With r²SCAN+rVV10, we obtain for BNH glass (atomic ratio B:N:H = 69:10:21, ρ = 1.824 g/cm³) (remark: a learned potential made the glass; the alloy has partly unmixed) a 300 K min. thermal conductivity (Cahill-Pohl) of 1.8 W/m·K, a Cahill-Pohl lower limit to the thermal conductivity at high T of 3.0 W/m·K, a longitudinal acoustic (LA) sound velocity v$_{LA}$ of 9.89 km/s and a S-wave velocity of 6.13 km/s. Calculations on Sb$_{0.52}$Te$_{0.48}$ glass with r²SCAN+rVV10 (remark: a learned potential made the glass; its conductivities tend to be high) yield a 300 K min. thermal conductivity (Cahill-Pohl) of 0.25 W/m·K, a Cahill-Pohl lower limit to the thermal conductivity at high T of 0.25 W/m·K, a longitudinal acoustic (LA) sound velocity v$_{LA}$ of 2.30 km/s and a S-wave velocity of 1.23 km/s. Calculations on S$_{0.61}$Ge$_{0.21}$Te$_{0.18}$ glass with r²SCAN+rVV10 (remark: a learned potential made the glass; its conductivities tend to be high) yield a 300 K min. thermal conductivity (Cahill-Pohl) of 0.29 W/m·K, a Cahill-Pohl lower limit to the thermal conductivity at high T of 0.30 W/m·K, a longitudinal acoustic (LA) sound velocity v$_{LA}$ of 2.43 km/s and a S-wave velocity of 1.32 km/s. With r²SCAN+rVV10, we obtain for Ba$_{0.36}$Al$_{0.35}$Hf$_{0.29}$O$_{1.47}$ glass (remark: a learned potential made the glass) a 300 K min. thermal conductivity (Cahill-Pohl) of 0.71 W/m·K, a Cahill-Pohl lower limit to the thermal conductivity at high T of 0.76 W/m·K, a longitudinal acoustic (LA) sound velocity v$_{LA}$ of 4.18 km/s and a S-wave velocity of 2.20 km/s. Calculations on La$_{0.62}$Si$_{0.23}$Hf$_{0.09}$Al$_{0.06}$O$_{1.66}$ glass with r²SCAN+rVV10 (remark: a learned potential made the glass) yield a 300 K min. thermal conductivity (Cahill-Pohl) of 0.79 W/m·K, a Cahill-Pohl lower limit to the thermal conductivity at high T of 0.86 W/m·K, a longitudinal acoustic (LA) sound velocity v$_{LA}$ of 4.73 km/s and a S-wave velocity of 2.38 km/s. Calculations on CH glass (atomic ratio C:H = 76:24, ρ = 2.646 g/cm³) with r²SCAN+rVV10 (remark: a learned potential made the glass; the glass is under strong stress) yield a 300 K min. thermal conductivity (Cahill-Pohl) of 2.0 W/m·K, a Cahill-Pohl lower limit to the thermal conductivity at high T of 5.2 W/m·K, a longitudinal acoustic (LA) sound velocity v$_{LA}$ of 14.1 km/s and a S-wave velocity of 8.32 km/s. With r²SCAN+rVV10, we obtain for amorphous Ti67W24Si9 oxide (remark: a learned potential made the glass) a 300 K min. thermal conductivity (Cahill-Pohl) of 0.89 W/m·K, a Cahill-Pohl lower limit to the thermal conductivity at high T of 0.99 W/m·K, a longitudinal acoustic (LA) sound velocity v$_{LA}$ of 4.77 km/s and a S-wave velocity of 2.62 km/s. Calculations on amorphous Hf73Lu16Al11 oxynitride with 50% N with r²SCAN+rVV10 (remark: a learned potential made the glass) yield a 300 K min. thermal conductivity (Cahill-Pohl) of 0.89 W/m·K, a Cahill-Pohl lower limit to the thermal conductivity at high T of 0.98 W/m·K, a longitudinal acoustic (LA) sound velocity v$_{LA}$ of 4.71 km/s and a S-wave velocity of 2.48 km/s. Calculations on Zn$_{0.46}$Ga$_{0.35}$Sn$_{0.19}$O$_{1.36}$ glass with r²SCAN+rVV10 (remark: a learned potential made the glass) yield a 300 K min. thermal conductivity (Cahill-Pohl) of 0.98 W/m·K, a Cahill-Pohl lower limit to the thermal conductivity at high T of 1.1 W/m·K, a longitudinal acoustic (LA) sound velocity v$_{LA}$ of 5.18 km/s and a S-wave velocity of 2.64 km/s. Calculations on Se$_{0.4}$Ge$_{0.38}$Te$_{0.22}$ glass with r²SCAN+rVV10 (remark: a learned potential made the glass; its conductivities tend to be high) yield a 300 K min. thermal conductivity (Cahill-Pohl) of 0.27 W/m·K, a Cahill-Pohl lower limit to the thermal conductivity at high T of 0.28 W/m·K, a longitudinal acoustic (LA) sound velocity v$_{LA}$ of 2.31 km/s and a S-wave velocity of 1.28 km/s. Calculations on Zn$_{0.62}$Ge$_{0.3}$In$_{0.08}$O$_{1.34}$ glass with r²SCAN+rVV10 (remark: a learned potential made the glass) yield a 300 K min. thermal conductivity (Cahill-Pohl) of 0.89 W/m·K, a Cahill-Pohl lower limit to the thermal conductivity at high T of 0.99 W/m·K, a longitudinal acoustic (LA) sound velocity v$_{LA}$ of 4.74 km/s and a S-wave velocity of 2.42 km/s. Calculations on amorphous Hf60Sr33Ti7 oxide with r²SCAN+rVV10 (remark: a learned potential made the glass) yield a 300 K min. thermal conductivity (Cahill-Pohl) of 0.79 W/m·K, a Cahill-Pohl lower limit to the thermal conductivity at high T of 0.85 W/m·K, a longitudinal acoustic (LA) sound velocity v$_{LA}$ of 4.41 km/s and a S-wave velocity of 2.29 km/s. Calculations on Si$_{0.58}$Zn$_{0.27}$La$_{0.15}$O$_{1.65}$ glass with r²SCAN+rVV10 (remark: a learned potential made the glass) yield a 300 K min. thermal conductivity (Cahill-Pohl) of 0.94 W/m·K, a Cahill-Pohl lower limit to the thermal conductivity at high T of 1.1 W/m·K, a longitudinal acoustic (LA) sound velocity v$_{LA}$ of 5.10 km/s and a S-wave velocity of 2.82 km/s. Calculations on S$_{0.65}$Ge$_{0.22}$Se$_{0.13}$ glass with r²SCAN+rVV10 (remark: a learned potential made the glass; its conductivities tend to be high) yield a 300 K min. thermal conductivity (Cahill-Pohl) of 0.29 W/m·K, a Cahill-Pohl lower limit to the thermal conductivity at high T of 0.29 W/m·K, a longitudinal acoustic (LA) sound velocity v$_{LA}$ of 2.34 km/s and a S-wave velocity of 1.27 km/s. With r²SCAN+rVV10, we obtain for Bi$_{0.7}$Nb$_{0.14}$Ta$_{0.09}$Ti$_{0.07}$O$_{1.76}$ glass (remark: a learned potential made the glass) a 300 K min. thermal conductivity (Cahill-Pohl) of 0.53 W/m·K, a Cahill-Pohl lower limit to the thermal conductivity at high T of 0.55 W/m·K, a longitudinal acoustic (LA) sound velocity v$_{LA}$ of 3.08 km/s and a S-wave velocity of 1.63 km/s. With r²SCAN+rVV10, we obtain for Se$_{0.63}$Sb$_{0.32}$Ag$_{0.05}$ glass (remark: a learned potential made the glass; its conductivities tend to be high) a 300 K min. thermal conductivity (Cahill-Pohl) of 0.28 W/m·K, a Cahill-Pohl lower limit to the thermal conductivity at high T of 0.28 W/m·K, a longitudinal acoustic (LA) sound velocity v$_{LA}$ of 2.34 km/s and a S-wave velocity of 1.25 km/s.